{"formula": "tetragonal calcium magnesium manganese sulfide CaMg2MnS4", "sg": "No. 139", "xc": "DFT (r2SCAN)", "energy above the hull (EAH) [meV atom⁻¹]": 61, "cohesion energy [eV atom⁻¹]": 4.24, "mass per unit volume [g/cc]": 2.97}
{"formula": "monoclinic europium aluminum chloride EuAl2Cl8", "sg": "No. 13", "xc": "r2SCAN+rVV10", "elastic constant C44 [GPa]": 9.6, "elastic constant C55 [GPa]": 5.3, "elastic constant C66 [GPa]": 2.5, "elastic constant C15 [GPa]": 1.6, "elastic constant C25 [GPa]": 0.9, "elastic constant C35 [GPa]": -2.0}
{"formula": "orthorhombic Sr-Zn-Ga compound Sr3Zn3Ga2", "sg": "No. 63", "xc": "DFT (r2SCAN)", "remark": "metallic, and in good metals electrons carry most of the heat", "bulk/shear modulus ratio": 1.47, "v_l [km/s]": 3.72, "transverse speed of sound [km/s]": 2.22, "mean acoustic wave velocity [km/s]": 2.46, "Debye temperature T_D [K]": 249, "lower limit of lattice thermal conductivity [W m-1 K-1]": 0.53}
{"formula": "Y7C2NI12", "sg": "P-1", "xc": "r2SCAN+rVV10", "calculated direct band gap with SOC [eV]": 1.24}
{"formula": "Sc2GeAs", "sg": "Cmcm", "xc": "r2SCAN+rVV10", "cell volume per atom [A^3/atom]": 19.7}
{"formula": "orthorhombic barium silver titanium oxide BaAg2TiO4", "sg": "No. 23", "xc": "DFT (r2SCAN)", "F_vib(50 K) [meV atom⁻¹]": 47, "F_vib(100 K) [meV atom⁻¹]": 43, "F_vib(200 K) [meV atom⁻¹]": 25, "F_vib(600 K) [meV atom⁻¹]": -126, "F_vib(1000 K) [meV atom⁻¹]": -346}
{"formula": "RuCd6", "sg": "Fm-3m", "xc": "DFT (r2SCAN)", "cell volume per atom [A^3/atom]": 20.6}
{"formula": "trigonal HfInSbO6", "sg": "No. 163", "xc": "r2SCAN shifted to the HSE06 gap", "refractive index n (λ → ∞)": 1.98, "optical dielectric constant": 3.90, "n(589 nm)": 2.01, "birefringence in the long-wavelength limit": 0.104, "Δn(589 nm)": 0.108, "ν_d": 36}
{"formula": "trigonal lead manganese zirconium oxide PbMnZrO5", "sg": "No. 143", "xc": "r2SCAN+U+rVV10", "mass per unit volume [g/cc]": 7.09, "signed distance to the hull of all other phases (positive above) [meV atom⁻¹]": 57}
{"formula": "orthorhombic Ta-Ru-Ga compound Ta2Ru3Ga", "sg": "No. 65", "xc": "DFT (r2SCAN)", "cell volume per atom [A^3/atom]": 15.0}
{"formula": "rhombohedral PbBaSSe", "sg": "No. 160", "xc": "DFT-PBEsol", "θ_D from the mean sound velocity [K]": 212.6}
{"formula": "β-Si3N4", "sg": "P63/m", "case": "Si vacancy", "xc": "r2SCAN with HSE06 band edges", "transition level (-3/-4) above E_v [eV]": 3.59, "transition level (-3/-4) below E_c [eV]": 2.18}
{"formula": "tetragonal Ti-Nb-Cu-Sn compound TiNbCu2Sn4", "sg": "No. 99", "xc": "DFT (r2SCAN)", "R(450 nm) [%]": 53, "R(550 nm) [%]": 56, "R(633 nm) [%]": 57, "R(650 nm) [%]": 57}
{"formula": "triclinic Zn6S2TeSe3", "sg": "No. 1", "case": "+0.75% uniaxial strain parallel to [001]", "xc": "DFT (r2SCAN)", "static dielectric constant ε_0": 9.6}
{"formula": "tetragonal Ca-Ir-In compound Ca2Ir2In", "sg": "No. 127", "xc": "DFT (r2SCAN)", "electronic density of states near the Fermi level (within about 0.2 eV) [states/eV per atom]": 0.245}
{"formula": "In2Si2O7", "sg": "P21/c", "xc": "vdW-DF-cx", "remark": "doubtful: it includes the strain energy of another functional's geometry", "E_f [eV atom⁻¹]": -2.28}
{"formula": "hexagonal Nd-Pd-Zn compound NdPdZn", "sg": "No. 189", "xc": "DFT (r2SCAN)", "R(450 nm) [%]": 48, "R(550 nm) [%]": 55, "R(633 nm) [%]": 55, "R(650 nm) [%]": 57}
{"formula": "tetragonal lanthanum rhodium phosphide La2Rh5P2", "sg": "No. 123", "xc": "DFT (r2SCAN)", "R(450 nm) [%]": 49, "R(550 nm) [%]": 54, "R(633 nm) [%]": 55, "R(650 nm) [%]": 55}
{"formula": "LaYAl2", "sg": "Fm-3m", "xc": "DFT (r2SCAN)", "perceptual lightness L*": 82, "redness (a*)": 3, "CIELAB b* (+ yellow, − blue)": -1, "metric chroma C*_ab": 3}
{"formula": "(130) tetragonal thorium manganese carbide ThMn4C4 surface", "sg": "No. 87", "xc": "DFT (r2SCAN)", "surface energy σ [J/m²]": 1.55}
{"formula": "tetragonal Nb-Ti-Mo compound Nb3Ti4Mo", "sg": "No. 123", "xc": "PET-OMat-S (machine-learned potential)", "remark": "without LO-TO splitting", "highest-frequency Γ mode without LO–TO splitting [cm^-1]": 229}
{"formula": "monoclinic Au2B2Se3S", "sg": "No. 5", "xc": "DFT (r2SCAN)", "electron effective mass m* [mₑ]": 0.22}
{"formula": "hexagonal TiCs2Ge3O9", "sg": "No. 176", "xc": "r2SCAN+rVV10", "mass per unit volume [g/cc]": 4.85, "signed distance to the hull of all other phases (positive above) [meV atom⁻¹]": -22, "cohesion energy [eV atom⁻¹]": 5.23}
{"formula": "monoclinic CdCu2GeTe2S2", "sg": "No. 5", "case": "Sb_Ge, growth conditions giving the lowest defect formation energy", "xc": "r2SCAN with HSE06 band edges", "formation energy (E_F = E_g/2) [eV]": 1.18}